First-principles data

compound; space group; theory; remark; result; lab value
non-crystalline Co–Zr–B (86 at.% Co, 8 at.% Zr and 6 at.% B); -; DFT-r2SCAN; a learned potential made the glass; "dens. 8.471 g/cm3; per-atom formation energy 0.031 eV per atom"; -
Ba2Zn; I4/mmm, No. 139; rev-vdW-DF2; -; "crystallographic density Dx 4.54 g/cm3; decomposition energy ΔEd (compound minus competing phases) -11 meV per atom; DOS at EF 1.16 per eV per atom"; -
HfSnO4; P2/c, No. 13; DFT-r2SCAN; -; "crystallographic density Dx 8.27 g/cm3; decomposition energy ΔEd (compound minus competing phases) 29 meV per atom; cohesive energy (E_coh) 6.30 eV per atom"; -
CaBi2SiO6; Cc, No. 9; DFT-r2SCAN; -; "crystallographic density Dx 6.70 g/cm3; decomposition energy ΔEd (compound minus competing phases) 24 meV per atom; cohesive energy (E_coh) 5.10 eV per atom"; -
LiAgSr2As2; P-4m2, No. 115; DFT-HSE06; -; "crystallographic density Dx 5.058 g/cm3; mean NN distance 2.931 Å; avg. distance from Li to its 4 NNs 2.784 Å; avg. distance from Ag to its 4 NNs 2.784 Å"; -
beta-Mg2SiO4; -; DFT-r2SCAN; -; "crystallographic density Dx 3.47 g/cm3; decomposition energy ΔEd (compound minus competing phases) 38 meV per atom; cohesive energy (E_coh) 5.82 eV per atom"; density = 3.47 g/cm³ (wadsleyite, up to 3 wt% possible)
Sc7Ru2Se2; Imm2, No. 44; DFT-r2SCAN; -; crystallographic density Dx 5.05 g/cm3; -
Ba32Ti7SiN32; P1, No. 1; r²SCANh; -; "crystallographic density Dx 5.71 g/cm3; decomposition energy ΔEd (compound minus competing phases) 52 meV per atom"; -
Hf5Si4; Pnma, No. 62; DFT-r2SCAN; -; "crystallographic density Dx 10.49 g/cm3; decomposition energy ΔEd (compound minus competing phases) 13 meV per atom; cohesive energy (E_coh) 6.45 eV per atom; DOS at EF 0.44 per eV per atom"; -
Sc5OsZn4; P4/mmm, No. 123; DFT-r2SCAN; -; "crystallographic density Dx 6.21 g/cm3; decomposition energy ΔEd (compound minus competing phases) 12 meV per atom; cohesive energy (E_coh) 3.86 eV per atom; DOS at EF 0.61 per eV per atom"; -
Cu2AlBSe4; I-4, No. 82; DFT-r2SCAN; -; "crystallographic density Dx 5.20 g/cm3; decomposition energy ΔEd (compound minus competing phases) 35 meV per atom; cohesive energy (E_coh) 3.92 eV per atom"; -
As–Sb–Se–S glass (11 at.% As, 17 at.% Sb, 61 at.% Se and 11 at.% S); -; r²SCAN+rVV10; -; "dens. 4.533 g/cm3; avg. bond length 2.484 Å"; -
GdZrF7; P21, No. 4; r²SCAN+rVV10; -; "crystallographic density Dx 4.53 g/cm3; decomposition energy ΔEd (compound minus competing phases) 52 meV per atom; cohesive energy (E_coh) 6.04 eV per atom"; -
Ba2CaPt4Sb3; P-4m2; r²SCAN+rVV10; -; crystallographic density Dx 9.95 g/cm3; -
SrS3; Aea2, No. 41; DFT-HSE06; -; "crystallographic density Dx 2.998 g/cm3; mean NN distance 2.296 Å; cell parameter a 6.997 Å; lattice parameter b 8.073 Å; unit cell dimension c 7.211 Å; avg. distance from Sr to its 9 NNs 3.186 Å"; -
FeNb6O4; P4/mmm; DFT-PBEsol; -; "crystallographic density Dx 7.92 g/cm3; decomposition energy ΔEd (compound minus competing phases) 97 meV per atom; DOS at EF 0.45 per eV per atom"; -
Ta3Se2; I4/mmm, No. 139; r²SCAN+rVV10; -; "crystallographic density Dx 12.00 g/cm3; decomposition energy ΔEd (compound minus competing phases) 37 meV per atom; cohesive energy (E_coh) 6.67 eV per atom; DOS at EF 0.35 per eV per atom"; -
RhBO3; R-3c, No. 167; DFT-r2SCAN; -; "crystallographic density Dx 5.96 g/cm3; decomposition energy ΔEd (compound minus competing phases) -39 meV per atom; cohesive energy (E_coh) 5.79 eV per atom"; -
Ti3Nb3Al2C4; P3m1; DFT-r2SCAN; -; "crystallographic density Dx 5.594 g/cm3; mean NN distance 2.267 Å; cell parameter a 3.092 Å; unit cell dimension c 18.79 Å; ⟨d⟩ from the Nb site to its 3 NNs 2.156 Å"; -
amorphous Ge18Ga16Te66; -; r²SCAN+rVV10; a learned potential made the glass; mass density ρm 5.39 g/cm3; -
Nb4P3N; P-6m2, No. 187; r²SCAN+rVV10; -; "crystallographic density Dx 6.78 g/cm3; decomposition energy ΔEd (compound minus competing phases) 104 meV per atom; cohesive energy (E_coh) 6.41 eV per atom; DOS at EF 0.29 per eV per atom"; -
beta-As2Te3; -; r²SCAN+rVV10; -; "crystallographic density Dx 6.22 g/cm3; decomposition energy ΔEd (compound minus competing phases) 15 meV per atom; cohesive energy (E_coh) 2.70 eV per atom"; "As2Te3 (C2/m): cohesive energy = 2.64 eV per atom (heats of formation); As2Te3 (monoclinic, C2/m): density = 6 g/cm³ (single crystal, 293 K)"
amorphous Co58P25B12Fe5; -; DFT-r2SCAN; a learned potential made the glass; mass density ρm 7.34 g/cm3; -
Ru4C; P-3m1, No. 164; DFT-r2SCAN; -; "crystallographic density Dx 11.57 g/cm3; decomposition energy ΔEd (compound minus competing phases) 76 meV per atom; cohesive energy (E_coh) 6.48 eV per atom; DOS at EF 0.61 per eV per atom"; -
HfYOx glass (Hf:Y = 94:6); -; r²SCAN+rVV10; a learned potential made the glass; "dens. 9.233 g/cm3; Young's modulus 140.890 GPa; ⟨CN_cation⟩ 6.426; avg. bond length 2.115 Å; per-atom formation energy -3.736 eV per atom"; -
Ge–Te–Se glass (34 at.% Ge, 40 at.% Te and 26 at.% Se); -; r²SCAN+rVV10; a learned potential made the glass; "dens. 4.961 g/cm3; Young's modulus 19.519 GPa; ⟨CN⟩ 2.707; avg. bond length 2.549 Å; per-atom formation energy -0.043 eV per atom"; -
Gd4Ni2Si2Bi; Pnma, No. 62; DFT-r2SCAN; -; "crystallographic density Dx 8.35 g/cm3; decomposition energy ΔEd (compound minus competing phases) -34 meV per atom; cohesive energy (E_coh) 4.94 eV per atom; DOS at EF 0.48 per eV per atom"; -
Pd5Hg8Te2; P-4m2, No. 115; r²SCAN+rVV10; -; "crystallographic density Dx 11.96 g/cm3; decomposition energy ΔEd (compound minus competing phases) 33 meV per atom; cohesive energy (E_coh) 2.40 eV per atom; DOS at EF 0.30 per eV per atom"; -
CrTi5ZrN7; R3m, No. 160; DFT-PBEsol; -; "crystallographic density Dx 5.993 g/cm3; mean NN distance 2.105 Å; cell parameter a 3.012 Å; unit cell dimension c 50.86 Å; ⟨d⟩ from the Zr site to its 6 NNs 2.226 Å"; -
MgCo2O4; R3m, No. 160; DFT-r2SCAN; -; "crystallographic density Dx 5.12 g/cm3; decomposition energy ΔEd (compound minus competing phases) 62 meV per atom; cohesive energy (E_coh) 4.99 eV per atom"; -
TiMoNiAl5; P2, No. 3; DFT-r2SCAN; -; "crystallographic density Dx 4.819 g/cm3; mean NN distance 2.625 Å; cell parameter a 4.858 Å; lattice parameter b 5.298 Å; unit cell dimension c 5.000 Å; angle β between the conventional lattice vectors a and c 115.4 °"; -
Cs(OF2)(PF6); P21/c, No. 14; r²SCAN+rVV10; -; "crystallographic density Dx 3.23 g/cm3; decomposition energy ΔEd (compound minus competing phases) 35 meV per atom; cohesive energy (E_coh) 3.53 eV per atom"; -